As4HfY3 in Cmmm by r²SCAN → average volume per atom 23.1 A^3/atom
dicalcium ruthenate in Pbca, (010) slab, top layer O, then Ca, from the bulk band edges by r²SCAN → VBM depth below vacuum 4.38 eV
Ti2Ag5 in I4/mmm by r²SCAN → compression modulus 110 GPa
Cu2S2SnTe2Zn in Fmm2, at p = 8 GPa by PET-OMat-S (machine-learned potential) → softest optical mode frequency at q = 0 (negative if unstable) 28.86 cm^-1
C2CuRb in P42/mmc, mobile electrons by r2SCAN with spin–orbit coupling → S (900 K, doping 1e+18 cm⁻³) -646 uV/K, S (900 K, doping 1e+19 cm⁻³) -450 uV/K, S (900 K, doping 1e+20 cm⁻³) -269 uV/K, S (900 K, doping 1e+21 cm⁻³) -110 uV/K
GaAl4As5 in Cmc21 by HSE06 → calculated band gap 2.16 eV
zinc metastannate in R32 by PBEsol → E_form -1.58 eV atom⁻¹
Cl3IW in C2/m by r2SCAN+U+rVV10 → effective hole mass parallel to a 2.5 mₑ, mh* along b 5.1 mₑ, out-of-plane hole effective mass (⊥ ab) 49 mₑ
LiSe2Tl3 in C2/m by r2SCAN+rVV10 → calculated direct band gap 1.62 eV, calculated Eg^SOC 0.98 eV
Au3NbSeTe3 in R3m by PBEsol → compression modulus 33 GPa
ScPt5Al2 in I4/mmm, on the lattice of YPt5Al2 by HSE06 (remark: without LO-TO splitting) → highest Γ-point phonon frequency 337 cm^-1
Y3Sn4 in Cmcm, neutral Y vacancy, site 4c at 0 0.06 0.25, Y-rich by r²SCAN → formation energy before relaxation 3.36 eV
EuH6Pt in R-3m by r²SCAN → shortest Pt–H bond length 1.63 Å, shortest Eu–H bond length 2.63 Å
magnesium metaborate in C2/c by r²SCAN → E_form -2.73 eV atom⁻¹
C4H10Cl2NOP in P21/c by r2SCAN+rVV10 → E above hull 101 meV/atom, cohesive energy Ec 4.04 eV atom⁻¹, mass density 1.54 g/cm3
C26H19N3O6 in C2 by r2SCAN+rVV10 → E above hull 211 meV/atom, cohesive energy Ec 5.33 eV atom⁻¹, mass density 1.46 g/cm3
SiZn4 in I4/m by HISS → average volume per atom 15.0 A^3/atom
Ba2MnScSe5 in Cmc21 by r2SCAN+rVV10 → (ρλ)_max (worst transport axis) 584 ×10⁻¹⁶ Ω m², spin polarisation of the current 100 %
Mo4Nb3Ta in Pmmm by AM05 → density of electronic states g(E) within roughly 0.4 eV on either side of the Fermi level 0.720 states/eV per atom
Ba2O6PtZr in Fm-3m, O_i center, at the defect's most favorable μ limit by r2SCAN with HSE06 band edges (remark: further charges may be stable) → formation energy in the 0 charge state with the Fermi level at the valence band maximum 3.03 eV, formation energy in the -1 charge state with the Fermi level at the valence band maximum 5.50 eV, formation energy in the -2 charge state with the Fermi level at the valence band maximum 8.15 eV
CuO3Y in Pnma by r²SCAN → frequency ω of the strongest infrared-active mode 405 cm^-1, highest infrared intensity among the vibrational modes 448 km/mol, total integrated IR intensity 2908 km/mol, frequency of the highest polar LO mode 667 cm^-1
O8Pb2Ti3 in C2/m by r2SCAN+rVV10 → CBM effective mass 1.70 mₑ
mercury chromite in Fd-3m by r2SCAN+U → modulus of elasticity in shear 51.7 GPa, Young's modulus of elasticity 141 GPa, Poisson's ratio 0.37, mass density 7.44 g/cm3, bulk modulus (K) 180 GPa, elastic anisotropy index Aᵁ 0.67; vs expt.: density = 7540 kg/m³ (cubic F)
Ga3Hf5 in I4/mcm by PBEsol → modulus of elasticity in shear 69 GPa, Young's modulus of elasticity 175 GPa